Computed values

[r²SCAN+rVV10] Rb₂LiSbCl₆ in Fm-3m: magnetic moment = 0.00 μB per formula unit
[r²SCAN+rVV10] Ag2AsS2 in Pc: magnetic moment = 0.00 μB per formula unit
[r2SCAN] SrCo₅As₃ in Cmcm: magnetic moment = 0.00 μB per formula unit
[r2SCAN] LaPdGe in Imm2: magnetic moment = 0.00 μB per formula unit
[r2SCAN] kesterite Cu₂ZnSnS₄: magnetic moment = 0.00 μB per formula unit
[r2SCAN] NaY₂OF₅ in P3m1: magnetic moment = 0.00 μB per formula unit
[HSE06] Fe2Co7Pt3 in Cm (remark: another spin order may be lower): magnetic moment = 21.24 μB per formula unit
[r2SCAN] Ca₄Ni₃(CN)₂C in C2/m: magnetic moment = 0.00 μB per formula unit